DFT results

- Sn₃GeSi₂ [C222₁, No. 20]: HSEsol calculated band gap 0.8 eV
- Cs2K2ZnBi2 [R-3m]: HSE06 hybrid DFT calculated band gap 1.1 eV
- ZnBeTe₂ [P4̄m2, No. 115]: HSE06 hybrid DFT calculated band gap 2.5 eV
- Ni₄Au [R3̄m, No. 166], under 6 GPa: HSE06 hybrid DFT (remark: doubtful: the cell isn't fully relaxed) calculated band gap 0.0 eV